First-principles data

Formula	Symmetry	Theory	Maximum polar LO phonon wavenumber [cm^-1]
CdBr2	P63mc	r²SCAN and r²SCAN+rVV10	183
orthorhombic Tm₂CaS₄	No. 62	r2SCAN	343
RbLuS2	R-3m	r²SCAN and r²SCAN+rVV10	301
hexagonal CrBeCe₃S₇	No. 173	r²SCAN+U and PBEsol+U	534
triclinic AlBaSi₅O₂N₇	No. 1	r2SCAN	1186
Ag2HgSiTe2Se2	C2	r²SCAN and r²SCAN+rVV10	424
ZnGaAlTeSe3	P1	r²SCAN and r²SCAN+rVV10	378
tetragonal Cu₂CaGeS₄	No. 121	r2SCAN	411
monoclinic AlC₄N₂H₄Br₃	No. 15	r²SCAN and r²SCAN+rVV10	3208
tetragonal ZnBa₂N₂	No. 139	r2SCAN	756
orthorhombic CoBa₂O₄	No. 62	r²SCAN+U and PBEsol+U	726
ilmenite-type MnSnO3	R-3	r²SCAN+U and HSE06	648
CaRu2O6	Pnma	r²SCAN and HSE06	807
dolomite-type CaSnB₂O₆	-	r2SCAN	1397
triclinic NbCo₃Ba₄O₁₂	No. 1	r²SCAN+U and PBEsol+U	790
BiSe2	C2/m	r²SCAN and r²SCAN+rVV10	165
monoclinic VYF₅	No. 15	r²SCAN+U and HSE06	635
monoclinic diyttrium trichloride	No. 12	r²SCAN and r²SCAN+rVV10	269